PBEsol+D3(BJ) run on anatase TiO2 (space group I41/amd) finished: cell volume = 133.7 Å³, number of formula units Z = 4
SevenNet-l3i5 (machine-learned potential) run on CaPdBN (space group P4/nmm) finished: cell volume (8 atoms) = 110.5 Å³
DFT-r2SCAN run on Ba2Pd4GaAs3 (space group P-4m2) finished: cell volume = 210.7 Å³, number of atoms in the cell = 10
DFT-PBE run on Ba2PrBiO6 (space group P21/c) finished: cell volume = 346.0 Å³, number of formula units Z = 2, volume per atom = 17.30 Å³